Calculations on Pt2CuK2O6 in #12 with DFT-r2SCAN yield an energy above the convex hull of 0.0 meV atom⁻¹, a cohesive energy of 4.13 eV per atom, a calculated density of 6.83 g/cm3 and a formation energy per atom including spin-orbit coupling of -1.053 eV per atom.

Calculations on orthorhombic TiGdO3 with r2SCAN+U yield an energy above the convex hull of 0.0 meV atom⁻¹ and a calculated density of 7.09 g/cm3.

Calculations on Sr2CaP2O8 in #166 with DFT-r2SCAN yield an energy above the convex hull of 14 meV atom⁻¹, a cohesive energy of 5.85 eV per atom and a calculated density of 4.18 g/cm3.

With r2SCAN+rVV10, we obtain for HoPrSe3 in #63 (remark: 4f levels left out) an energy above the convex hull of 0.0 meV atom⁻¹ and a calculated density of 6.77 g/cm3.